{"formula": "RbTe4", "sg": "P21/c", "xc": "a learned potential, harmonic, on a structure that the potential relaxed and DFT didn't", "zero-point energy from a machine-learned potential [meV atom⁻¹]": 15.4, "S_vib (298 K, MLIP) [J/(mol K)]": 258.0}
{"formula": "Cs6OTe2", "sg": "Fm-3m", "case": "temperature: 300", "xc": "PET-OMAD, anharmonic (SCPH), at 300 K (on a structure that the potential relaxed and DFT didn't)", "V(300 K) from SCPH with an ML potential [Å³ per atom]": 42.17, "vibrational entropy at 300 K from SCPH with a machine-learning potential [J/(mol K)]": 505.8}
{"formula": "B1 potassium bromide (KBr)", "case": "under 6 GPa pressure", "xc": "PET-OMAD-S (machine-learned potential)", "mean linear expansion coefficient α at 300 K [ppm/°C]": 11.29, "Grüneisen parameter at 300 K": 1.028, "constant-pressure heat capacity (Cp) at 300 K [J/(mol K)]": 48.60, "298.15 K entropy [J/(mol K)]": 81.94, "measured": "KBr (Fm-3m) at ambient pressure: Grüneisen parameter = 1.49 (283 K), heat capacity = 52.3 J/(mol K) (298 K), standard entropy = 97 J/(mol K) (298 K); KBr (cubic, Fm-3m) at ambient pressure: linear thermal expansion coefficient = 43 10⁻⁶/K (single crystal)"}
{"formula": "calcite-type cadmium carbonate (CdCO3)", "xc": "DFT-PBEsol", "wavenumber of the lowest-lying optical phonon at the Brillouin zone centre (negative if imaginary) [1/cm]": 89.05, "mean linear expansion coefficient α at 300 K [ppm/°C]": 8.236, "Grüneisen parameter at 300 K": 1.008, "constant-pressure heat capacity (Cp) at 300 K [J/(mol K)]": 81.85, "298.15 K entropy [J/(mol K)]": 98.00, "measured": "linear thermal expansion coefficient = -2.13 10⁻⁶/K (calcite type, in the basal plane, 298 K), heat capacity = 82.4 J/(mol K) (298 K), standard entropy = 25.2 cal/(mol K) (298 K)"}
{"formula": "matlockite (PbFCl)", "sg": "P4/nmm", "xc": "DFT-PBEsol", "298.15 K entropy [J/(mol K)]": 118.08, "measured": "standard entropy = 121.8 J/(mol K) (298 K)"}
{"formula": "NiTiGe half-Heusler", "xc": "DFT-PBEsol", "wavenumber of the lowest-lying optical phonon at the Brillouin zone centre (negative if imaginary) [1/cm]": 245.9, "⟨ε∞⟩": 21.69, "mean linear expansion coefficient α at 300 K [ppm/°C]": 7.989, "Grüneisen parameter at 300 K": 1.499, "constant-pressure heat capacity (Cp) at 300 K [J/(mol K)]": 68.31, "298.15 K entropy [J/(mol K)]": 76.38}
{"formula": "Pb (lead)", "sg": "Fm-3m", "xc": "PET-OMAD-S (machine-learned potential)", "mean linear expansion coefficient α at 300 K [ppm/°C]": 31.66, "Grüneisen parameter at 300 K": 2.692, "constant-pressure heat capacity (Cp) at 300 K [J/(mol K)]": 26.75, "298.15 K entropy [J/(mol K)]": 65.16, "measured": "linear thermal expansion coefficient = 29.3 10⁻⁶/K (milled), Grüneisen parameter = 2.73 (fcc), heat capacity = 26.9 J/(mol K) (fcc, 293 K), standard entropy = 64.8 J/(mol K) (fcc, 298 K)"}
{"formula": "RuCeN2", "sg": "P4/mmm", "xc": "a learned potential, harmonic, on a structure that the potential relaxed and DFT didn't", "upper edge divided by lower edge of the lowest-frequency gap in the phonon spectrum computed with a machine-learning force field (1 without a gap)": 1.51, "zero-point energy from a machine-learned potential [meV atom⁻¹]": 57.0, "S_vib (298 K, MLIP) [J/(mol K)]": 96.4}
{"formula": "BeYb2Si2O7", "sg": "P-421m", "xc": "r²SCAN, quasi-harmonic to first order, at constant pressure, with the electrons' part, if any", "heat capacity at constant pressure at 300 K (r2SCAN) [J/(mol K)]": 205}
{"formula": "Cd2BaSb2", "sg": "P-3m1", "case": "temperature: 600", "xc": "PET-MAD, anharmonic (SCPH), on a structure that the potential relaxed and DFT didn't", "vibrational entropy at 600 K from SCPH with a machine-learning potential [J/(mol K)]": 326.0, "temperature above which the structure is dynamically stable by SCPH with a machine-learning interatomic potential [K]": 0.0}
{"formula": "elpasolite CLYB (Cs2LiYBr6)", "xc": "PBEsol, harmonic", "vibrational entropy at 298 K (PBEsol) [J/(mol K)]": 513, "lowest phonon frequency at cell-doubling q-points (PBEsol, negative if imaginary) [1/cm]": 18, "PBEsol maximum zone-center phonon frequency without the nonanalytic term [1/cm]": 223, "average phonon frequency (PBEsol) [1/cm]": 93, "harmonic ZPVE at the GGA-PBEsol level [meV atom⁻¹]": 17.2, "ω_upper/ω_lower for the first phonon band gap (PBEsol, 1 if none)": 1.37}
{"formula": "NiYbH3", "sg": "Pm-3m", "xc": "r²SCAN, harmonic, at constant volume", "molar heat capacity at constant volume at 298 K (harmonic, r²SCAN) [J/(mol K)]": 67.0}